Computed values

- Cd2MgS3 [Cmc21]: derived from r²SCAN and from the RPA on formation and cohesion (on r²SCAN's orbitals) volumetric heat of formation (RPA, exothermic positive) 7.19 kJ/cm³